{"formula": "Fe5B3", "sg": "I4/mcm, tetragonal", "xc": "r2SCAN meta-GGA", "per-axis rms displacement of Fe atoms from equilibrium at 0 K [Å]": 0.037, "per-axis rms displacement of B atoms from equilibrium at 0 K [Å]": 0.057}
{"formula": "C2H3N", "sg": "Cmc2_1, orthorhombic", "xc": "r²SCAN+rVV10", "per-axis rms displacement of C atoms from equilibrium at 0 K [Å]": 0.081, "per-axis rms displacement of H atoms from equilibrium at 0 K [Å]": 0.158, "per-axis rms displacement of N atoms from equilibrium at 0 K [Å]": 0.091}
{"formula": "SrCo2Fe(PO4)3", "sg": "Imma, orthorhombic", "xc": "r²SCAN+U", "per-axis rms displacement of Sr atoms from equilibrium at 0 K [Å]": 0.043, "per-axis rms displacement of Co atoms from equilibrium at 0 K [Å]": 0.041, "per-axis rms displacement of Fe atoms from equilibrium at 0 K [Å]": 0.039, "per-axis rms displacement of P atoms from equilibrium at 0 K [Å]": 0.039, "per-axis rms displacement of O atoms from equilibrium at 0 K [Å]": 0.056}
{"formula": "YScSe3", "sg": "Pnma, orthorhombic", "xc": "r2SCAN meta-GGA", "per-axis rms displacement of Y atoms from equilibrium at 0 K [Å]": 0.045, "per-axis rms displacement of Sc atoms from equilibrium at 0 K [Å]": 0.047, "per-axis rms displacement of Se atoms from equilibrium at 0 K [Å]": 0.044}
{"formula": "RbNdO2", "sg": "R-3m, rhombohedral", "xc": "r2SCAN meta-GGA", "per-axis rms displacement of Rb atoms from equilibrium at 0 K [Å]": 0.049, "per-axis rms displacement of Nd atoms from equilibrium at 0 K [Å]": 0.033, "per-axis rms displacement of O atoms from equilibrium at 0 K [Å]": 0.060}
{"formula": "Cs2Rb3KI6", "sg": "C2/m, monoclinic", "xc": "r²SCAN+rVV10", "per-axis rms displacement of Cs atoms from equilibrium at 0 K [Å]": 0.053, "per-axis rms displacement of Rb atoms from equilibrium at 0 K [Å]": 0.060, "per-axis rms displacement of K atoms from equilibrium at 0 K [Å]": 0.075, "per-axis rms displacement of I atoms from equilibrium at 0 K [Å]": 0.055}
{"formula": "AgIn4SbSe8", "sg": "R3m, rhombohedral", "xc": "r²SCAN+rVV10", "per-axis rms displacement of Ag atoms from equilibrium at 0 K [Å]": 0.051, "per-axis rms displacement of In atoms from equilibrium at 0 K [Å]": 0.045, "per-axis rms displacement of Sb atoms from equilibrium at 0 K [Å]": 0.044, "per-axis rms displacement of Se atoms from equilibrium at 0 K [Å]": 0.046}
{"formula": "CsAlBP2O8(OH)", "sg": "P2_1/c, monoclinic", "xc": "r2SCAN meta-GGA", "per-axis rms displacement of Cs atoms from equilibrium at 0 K [Å]": 0.045, "per-axis rms displacement of Al atoms from equilibrium at 0 K [Å]": 0.044, "per-axis rms displacement of H atoms from equilibrium at 0 K [Å]": 0.147, "per-axis rms displacement of B atoms from equilibrium at 0 K [Å]": 0.051, "per-axis rms displacement of P atoms from equilibrium at 0 K [Å]": 0.039, "per-axis rms displacement of O atoms from equilibrium at 0 K [Å]": 0.056}
{"formula": "sanguite (KCuCl3)", "sg": "P2_1/c, monoclinic", "xc": "r²SCAN+rVV10", "per-axis rms displacement of K atoms from equilibrium at 0 K [Å]": 0.069, "per-axis rms displacement of Cu atoms from equilibrium at 0 K [Å]": 0.053, "per-axis rms displacement of Cl atoms from equilibrium at 0 K [Å]": 0.064}
{"formula": "Cs3V2Cl9", "sg": "P6_3/mmc, hexagonal", "xc": "r²SCAN+U+rVV10", "per-axis rms displacement of Cs atoms from equilibrium at 0 K [Å]": 0.050, "per-axis rms displacement of V atoms from equilibrium at 0 K [Å]": 0.049, "per-axis rms displacement of Cl atoms from equilibrium at 0 K [Å]": 0.062}
{"formula": "Tl2Hg3S4", "sg": "C2/c, monoclinic", "xc": "r²SCAN+rVV10", "per-axis rms displacement of Tl atoms from equilibrium at 0 K [Å]": 0.046, "per-axis rms displacement of Hg atoms from equilibrium at 0 K [Å]": 0.044, "per-axis rms displacement of S atoms from equilibrium at 0 K [Å]": 0.058}
{"formula": "Pb2CdTeO6", "sg": "C2/c, monoclinic", "xc": "r2SCAN meta-GGA", "per-axis rms displacement of Pb atoms from equilibrium at 0 K [Å]": 0.036, "per-axis rms displacement of Cd atoms from equilibrium at 0 K [Å]": 0.038, "per-axis rms displacement of Te atoms from equilibrium at 0 K [Å]": 0.029, "per-axis rms displacement of O atoms from equilibrium at 0 K [Å]": 0.062}
{"formula": "SbBO4", "sg": "I4_1/amd, tetragonal", "xc": "r2SCAN meta-GGA", "per-axis rms displacement of Sb atoms from equilibrium at 0 K [Å]": 0.027, "per-axis rms displacement of B atoms from equilibrium at 0 K [Å]": 0.049, "per-axis rms displacement of O atoms from equilibrium at 0 K [Å]": 0.050}
{"formula": "alpha-Dy2S3", "xc": "r2SCAN meta-GGA", "per-axis rms displacement of Dy atoms from equilibrium at 0 K [Å]": 0.034, "per-axis rms displacement of S atoms from equilibrium at 0 K [Å]": 0.049}
{"formula": "L10 MnPd", "sg": "P4/mmm", "xc": "r2SCAN meta-GGA", "per-axis rms displacement of Mn atoms from equilibrium at 0 K [Å]": 0.043, "per-axis rms displacement of Pd atoms from equilibrium at 0 K [Å]": 0.035}
{"formula": "FeAlTeO6", "sg": "P-31c, trigonal", "xc": "r²SCAN+U", "per-axis rms displacement of Fe atoms from equilibrium at 0 K [Å]": 0.039, "per-axis rms displacement of Al atoms from equilibrium at 0 K [Å]": 0.043, "per-axis rms displacement of Te atoms from equilibrium at 0 K [Å]": 0.027, "per-axis rms displacement of O atoms from equilibrium at 0 K [Å]": 0.050}
{"formula": "Hf2NbC3", "sg": "P-3m1, trigonal", "xc": "r2SCAN meta-GGA", "per-axis rms displacement of Hf atoms from equilibrium at 0 K [Å]": 0.026, "per-axis rms displacement of Nb atoms from equilibrium at 0 K [Å]": 0.032, "per-axis rms displacement of C atoms from equilibrium at 0 K [Å]": 0.051}
{"formula": "Rb7NaSi8", "sg": "Pa-3, cubic", "xc": "r2SCAN meta-GGA", "per-axis rms displacement of Rb atoms from equilibrium at 0 K [Å]": 0.062, "per-axis rms displacement of Na atoms from equilibrium at 0 K [Å]": 0.075, "per-axis rms displacement of Si atoms from equilibrium at 0 K [Å]": 0.064}
{"formula": "LSO (Lu2SiO5)", "xc": "r2SCAN meta-GGA", "per-axis rms displacement of Lu atoms from equilibrium at 0 K [Å]": 0.030, "per-axis rms displacement of Si atoms from equilibrium at 0 K [Å]": 0.039, "per-axis rms displacement of O atoms from equilibrium at 0 K [Å]": 0.056}
{"formula": "BiMg2MnO6", "sg": "R3, rhombohedral", "xc": "r²SCAN+U", "per-axis rms displacement of Bi atoms from equilibrium at 0 K [Å]": 0.029, "per-axis rms displacement of Mg atoms from equilibrium at 0 K [Å]": 0.049, "per-axis rms displacement of Mn atoms from equilibrium at 0 K [Å]": 0.035, "per-axis rms displacement of O atoms from equilibrium at 0 K [Å]": 0.054}
{"formula": "SrMnO(BO3)", "sg": "Pnma, orthorhombic", "xc": "r²SCAN+U", "per-axis rms displacement of Sr atoms from equilibrium at 0 K [Å]": 0.040, "per-axis rms displacement of Mn atoms from equilibrium at 0 K [Å]": 0.040, "per-axis rms displacement of B atoms from equilibrium at 0 K [Å]": 0.053, "per-axis rms displacement of O atoms from equilibrium at 0 K [Å]": 0.057}
{"formula": "Hg2GeO4", "sg": "Fddd", "xc": "r²SCAN+rVV10", "per-axis rms displacement of Hg atoms from equilibrium at 0 K [Å]": 0.036, "per-axis rms displacement of Ge atoms from equilibrium at 0 K [Å]": 0.038, "per-axis rms displacement of O atoms from equilibrium at 0 K [Å]": 0.063}
{"formula": "Cu2In2SeS3", "sg": "C2, monoclinic", "xc": "r2SCAN meta-GGA", "per-axis rms displacement of Cu atoms from equilibrium at 0 K [Å]": 0.055, "per-axis rms displacement of In atoms from equilibrium at 0 K [Å]": 0.041, "per-axis rms displacement of Se atoms from equilibrium at 0 K [Å]": 0.043, "per-axis rms displacement of S atoms from equilibrium at 0 K [Å]": 0.051}
{"formula": "NaInBr4", "sg": "P212121", "xc": "r²SCAN+rVV10", "per-axis rms displacement of Na atoms from equilibrium at 0 K [Å]": 0.089, "per-axis rms displacement of In atoms from equilibrium at 0 K [Å]": 0.047, "per-axis rms displacement of Br atoms from equilibrium at 0 K [Å]": 0.058}